Formula & Symmetry & Method & Remark & Calculated excess of the optical onset over the energy gap [eV] & Direct absorption onset at α = 10 μm⁻¹ [eV] & Direct absorption coefficient at 589 nm [per μm] & Ideal solar conversion efficiency of a 0.5 micron thick PV cell without phonon-assisted absorption [%] \\
\hline
rhombohedral ZnSmPO & R-3m, rhombohedral & r²SCAN shifted to the HSE06 gap & 4f levels left out & 0.67 & 3.31 & 0.00 & 8.1 \\
Mn2GeSe4 olivine & - & r²SCAN shifted to the HSE06 gap & - & 0.49 & 2.53 & 2.7 & 18.4 \\
monoclinic TiLi5P3 & C2/c, monoclinic & r²SCAN shifted to the HSE06 gap & - & 0.27 & 1.97 & 15 & 24.3 \\
Ag4HgSi2S7 & Cc & r²SCAN shifted to the HSE06 gap & - & 0.43 & 2.94 & 0.00 & 11.4 \\
tetragonal AgRb5PoO2 & P4/mmm, tetragonal & r²SCAN+rVV10 shifted to the HSE06 gap & - & 0.61 & 3.41 & 0.00 & 6.0 \\
AsTeSe & C2/m & r²SCAN+rVV10 shifted to the HSE06 gap & - & 0.14 & 1.34 & 46 & 19.7 \\
tetragonal SrLi2KH5 & P4/mmm, tetragonal & r²SCAN shifted to the HSE06 gap & - & 2.15 & 4.54 & 0.00 & 0.2 \\
orthorhombic Bi2MgSr2 & Cmc21, orthorhombic & r²SCAN shifted to the HSE06 gap + spin-orbit coupling & - & 0.23 & 1.77 & 23 & 13.6 \\
monoclinic TiPu2K3S6 & C2/m, monoclinic & r²SCAN shifted to the HSE06 gap & - & 0.37 & 2.27 & 5.6 & 17.6 \\
Tl2Cd(TeO3)2 & C2/m & r²SCAN+rVV10 shifted to the HSE06 gap & - & 0.61 & 3.73 & 0.00 & 4.4 \\
orthorhombic AgCuRb2H4 & Fddd, orthorhombic & r²SCAN shifted to the HSE06 gap & - & 0.15 & 3.25 & 0.00 & 9.1 \\
orthorhombic PdLiF3 & Immm, orthorhombic & r²SCAN shifted to the HSE06 gap & - & 1.99 & 6.61 & 0.00 & 3.2 \\
rhombohedral RhRbS2 & R-3m, rhombohedral & r²SCAN shifted to the HSE06 gap & - & 0.22 & 2.72 & 0.00 & 12.8 \\
orthorhombic PuPbO4 & Pbcm, orthorhombic & r²SCAN shifted to the HSE06 gap & - & 0.20 & 2.23 & 2.5 & 18.9 \\
triclinic C13H9BCl3N & P-1, triclinic & r²SCAN+rVV10 shifted to the HSE06 gap & - & 0.09 & 2.71 & 0.00 & 10.0 \\
monoclinic SrLiSbS3 & P21/c, monoclinic & r²SCAN shifted to the HSE06 gap & - & 0.21 & 3.12 & 0.00 & 8.6 \\